Calculated properties

Formula, Symmetry, Method, Result
Sn3As2P, #139, r²SCAN, energy above hull 40 meV/atom; cohesive energy 3.18 eV/atom; states at Fermi level 0.31 per eV per atom; unenhanced Sommerfeld coefficient 4.44 mJ/(mol K²); density 6.45 g/cm³; formation energy with spin-orbit coupling -0.023 eV/atom
SnIn2AuBa, #44, r²SCAN, energy above hull 30 meV/atom; cohesive energy 3.30 eV/atom; states at Fermi level 0.41 per eV per atom; unenhanced Sommerfeld coefficient 4.80 mJ/(mol K²); density 8.07 g/cm³; formation energy with spin-orbit coupling -0.609 eV/atom
LaCe3Th2P6, C2/m, r²SCAN+rVV10, energy above hull 2 meV/atom; cohesive energy 6.04 eV/atom; states at Fermi level 0.51 per eV per atom; unenhanced Sommerfeld coefficient 14.4 mJ/(mol K²); density 6.47 g/cm³; formation energy with spin-orbit coupling -1.772 eV/atom
K3Cu2Br2Cl5, I4/mmm, r²SCAN+U+rVV10, energy above hull 30 meV/atom; states at Fermi level 0.17 per eV per atom; unenhanced Sommerfeld coefficient 4.8 mJ/(mol K²); density 3.27 g/cm³
Y3Sb2Se, #71, r²SCAN+rVV10, energy above hull 0.0 meV/atom; cohesive energy 5.19 eV/atom; states at Fermi level 0.28 per eV per atom; unenhanced Sommerfeld coefficient 3.96 mJ/(mol K²); density 5.91 g/cm³; formation energy with spin-orbit coupling -1.635 eV/atom
TaCoB, Pnma, r²SCAN, energy above hull 41 meV/atom; cohesive energy 6.86 eV/atom; states at Fermi level 0.64 per eV per atom; unenhanced Sommerfeld coefficient 4.53 mJ/(mol K²); density 12.9 g/cm³; formation energy with spin-orbit coupling -0.576 eV/atom
HfTi5In6, Immm, r²SCAN, energy above hull 1 meV/atom; cohesive energy 3.94 eV/atom; states at Fermi level 0.43 per eV per atom; unenhanced Sommerfeld coefficient 12.1 mJ/(mol K²); density 7.80 g/cm³; formation energy with spin-orbit coupling -0.266 eV/atom
PtPd2V, #123, r²SCAN, energy above hull 21 meV/atom; cohesive energy 5.01 eV/atom; states at Fermi level 0.95 per eV per atom; unenhanced Sommerfeld coefficient 8.96 mJ/(mol K²); density 12.99 g/cm³; formation energy with spin-orbit coupling -0.366 eV/atom
MgMn6GaGe5, Cm, r²SCAN, energy above hull 64 meV/atom; cohesive energy 3.47 eV/atom; states at Fermi level 0.33 per eV per atom; unenhanced Sommerfeld coefficient 10.3 mJ/(mol K²); density 6.66 g/cm³
SnZn4Au3La2, #115, r²SCAN, energy above hull 38 meV/atom; cohesive energy 3.32 eV/atom; states at Fermi level 0.63 per eV per atom; unenhanced Sommerfeld coefficient 14.8 mJ/(mol K²); density 9.82 g/cm³; formation energy with spin-orbit coupling -0.612 eV/atom
Mn2C, #162, r²SCAN, energy above hull 37 meV/atom; cohesive energy 4.73 eV/atom; states at Fermi level 0.58 per eV per atom; unenhanced Sommerfeld coefficient 4.08 mJ/(mol K²); density 6.50 g/cm³
Al5Zn, #8, r²SCAN, energy above hull 60 meV/atom; cohesive energy 3.18 eV/atom; states at Fermi level 0.38 per eV per atom; unenhanced Sommerfeld coefficient 5.40 mJ/(mol K²); density 3.50 g/cm³
ScRh3Zn2, P-3m1, r²SCAN, energy above hull 0.0 meV/atom; cohesive energy 4.60 eV/atom; states at Fermi level 0.45 per eV per atom; unenhanced Sommerfeld coefficient 6.42 mJ/(mol K²); density 9.42 g/cm³
MnAg3Br7, #8, r²SCAN+U+rVV10, energy above hull 88 meV/atom; states at Fermi level 0.54 per eV per atom; unenhanced Sommerfeld coefficient 14.0 mJ/(mol K²); density 4.80 g/cm³
GaNiCoV, #119, r²SCAN, energy above hull 31 meV/atom; cohesive energy 4.51 eV/atom; states at Fermi level 0.76 per eV per atom; unenhanced Sommerfeld coefficient 7.20 mJ/(mol K²); density 8.26 g/cm³
ZrS, #129, r²SCAN, energy above hull 197 meV/atom; cohesive energy 5.99 eV/atom; states at Fermi level 0.67 per eV per atom; unenhanced Sommerfeld coefficient 3.14 mJ/(mol K²); density 5.68 g/cm³
Y8As3S4, C2/m, r²SCAN, energy above hull 21 meV/atom; cohesive energy 5.50 eV/atom; states at Fermi level 0.36 per eV per atom; unenhanced Sommerfeld coefficient 12.9 mJ/(mol K²); density 4.95 g/cm³
Mo4Hf, #12, r²SCAN, energy above hull 95 meV/atom; cohesive energy 5.78 eV/atom; states at Fermi level 0.54 per eV per atom; unenhanced Sommerfeld coefficient 6.30 mJ/(mol K²); density 11.29 g/cm³; formation energy with spin-orbit coupling -0.007 eV/atom
GaZn8Cu6, #148, r²SCAN, energy above hull 70 meV/atom; cohesive energy 2.59 eV/atom; states at Fermi level 0.32 per eV per atom; unenhanced Sommerfeld coefficient 11.2 mJ/(mol K²); density 7.60 g/cm³
ZnRhNiZr, #119, r²SCAN, energy above hull 52 meV/atom; cohesive energy 4.90 eV/atom; states at Fermi level 0.34 per eV per atom; unenhanced Sommerfeld coefficient 3.20 mJ/(mol K²); density 9.01 g/cm³
PtV8Nb3, #160, r²SCAN, energy above hull 92 meV/atom; cohesive energy 5.32 eV/atom; states at Fermi level 0.93 per eV per atom; unenhanced Sommerfeld coefficient 26.3 mJ/(mol K²); density 8.29 g/cm³; formation energy with spin-orbit coupling -0.129 eV/atom
Zr2AuZn2, P4/mbm, r²SCAN, energy above hull 20 meV/atom; cohesive energy 3.99 eV/atom; states at Fermi level 0.56 per eV per atom; unenhanced Sommerfeld coefficient 6.55 mJ/(mol K²); density 9.40 g/cm³; formation energy with spin-orbit coupling -0.462 eV/atom
Al2Ga4Sr, #71, r²SCAN, energy above hull 78 meV/atom; cohesive energy 3.17 eV/atom; states at Fermi level 0.29 per eV per atom; unenhanced Sommerfeld coefficient 4.83 mJ/(mol K²); density 4.81 g/cm³
AuRhTi, #44, r²SCAN, energy above hull 26 meV/atom; cohesive energy 5.14 eV/atom; states at Fermi level 0.45 per eV per atom; unenhanced Sommerfeld coefficient 3.21 mJ/(mol K²); density 12.29 g/cm³; formation energy with spin-orbit coupling -0.637 eV/atom
La2Se5, #63, r²SCAN+rVV10, energy above hull 67 meV/atom; cohesive energy 4.82 eV/atom; states at Fermi level 0.16 per eV per atom; unenhanced Sommerfeld coefficient 2.59 mJ/(mol K²); density 6.25 g/cm³
Zn7Cu5Hf, #44, r²SCAN, energy above hull 20 meV/atom; cohesive energy 2.92 eV/atom; states at Fermi level 0.42 per eV per atom; unenhanced Sommerfeld coefficient 12.7 mJ/(mol K²); density 9.04 g/cm³; formation energy with spin-orbit coupling -0.141 eV/atom
FeCeSrBaO6, #216, r²SCAN+U, energy above hull 85 meV/atom; states at Fermi level 0.22 per eV per atom; unenhanced Sommerfeld coefficient 5.1 mJ/(mol K²); density 6.02 g/cm³
ZnNi2Co, #123, r²SCAN, energy above hull 42 meV/atom; cohesive energy 3.97 eV/atom; states at Fermi level 0.53 per eV per atom; unenhanced Sommerfeld coefficient 4.96 mJ/(mol K²); density 9.02 g/cm³
ReOF2, #12, r²SCAN+rVV10, energy above hull 61 meV/atom; cohesive energy 5.15 eV/atom; states at Fermi level 0.16 per eV per atom; unenhanced Sommerfeld coefficient 1.48 mJ/(mol K²); density 7.33 g/cm³; formation energy with spin-orbit coupling -1.983 eV/atom
AlGa2, #12, r²SCAN, energy above hull 65 meV/atom; cohesive energy 3.02 eV/atom; states at Fermi level 0.33 per eV per atom; unenhanced Sommerfeld coefficient 2.31 mJ/(mol K²); density 5.40 g/cm³
Ir2FeW, #139, r²SCAN, energy above hull 36 meV/atom; cohesive energy 6.97 eV/atom; states at Fermi level 0.52 per eV per atom; unenhanced Sommerfeld coefficient 4.88 mJ/(mol K²); density 18.43 g/cm³; formation energy with spin-orbit coupling -0.247 eV/atom
IrZrSc, #62, r²SCAN, energy above hull 0.0 meV/atom; cohesive energy 6.45 eV/atom; states at Fermi level 0.89 per eV per atom; unenhanced Sommerfeld coefficient 6.30 mJ/(mol K²); density 8.93 g/cm³; formation energy with spin-orbit coupling -0.837 eV/atom